First-principles data

Task: estimate the PET-MAD-S 1.6 (machine-learned potential) result for Cu7Te (Fm-3m).
Answer: aggregate compressional wave velocity VP 4.308 km/s, transverse wave speed cT in a polycrystalline solid 2.035 km/s and Debye temperature from elastic constants 288.1 K

Task: estimate the PET-OMat-S (machine-learned potential) result for B2 PdAl (Pm-3m).
Answer: aggregate compressional wave velocity VP 5.328 km/s, transverse wave speed cT in a polycrystalline solid 2.579 km/s and Debye temperature from elastic constants 353.5 K

Task: estimate the DFT-PBEsol result for Zn2Fe (Cmcm).
Answer: aggregate compressional wave velocity VP 4.939 km/s, transverse wave speed cT in a polycrystalline solid 2.565 km/s and Debye temperature from elastic constants 367.1 K

Task: estimate the DFT-PBEsol result for CoPtPdNi (I-4m2).
Answer: aggregate compressional wave velocity VP 5.244 km/s, transverse wave speed cT in a polycrystalline solid 2.791 km/s and Debye temperature from elastic constants 397.3 K

Task: estimate the DFT-PBEsol result for Ga2Ni2RuCuCr2 (C222) (remark: not the ground state).
Answer: aggregate compressional wave velocity VP 5.542 km/s, transverse wave speed cT in a polycrystalline solid 2.744 km/s and Debye temperature from elastic constants 398.6 K

Task: estimate the SevenNet-0 (machine-learned potential) result for SnFe3 (Pm-3m).
Answer: aggregate compressional wave velocity VP 5.266 km/s, transverse wave speed cT in a polycrystalline solid 2.687 km/s and Debye temperature from elastic constants 373.1 K

Q: What does PET-MAD-S 1.6+D3(BJ) (machine-learned potential) give for SnMgF6 (Fm-3m)?
A: The aggregate compressional wave velocity VP is 6.248 km/s, the transverse wave speed cT in a polycrystalline solid is 3.417 km/s and the Debye temperature from elastic constants is 457.9 K.

Task: estimate the MACE-MPA-0 (machine-learned potential) result for Rb3FeH6 (Fm-3m).
Answer: aggregate compressional wave velocity VP 3.622 km/s, transverse wave speed cT in a polycrystalline solid 2.064 km/s and Debye temperature from elastic constants 274.5 K

Task: estimate the DFT-PBEsol result for Mg3Sr2AsP7 (Cm).
Answer: aggregate compressional wave velocity VP 5.620 km/s, transverse wave speed cT in a polycrystalline solid 3.266 km/s and Debye temperature from elastic constants 391.6 K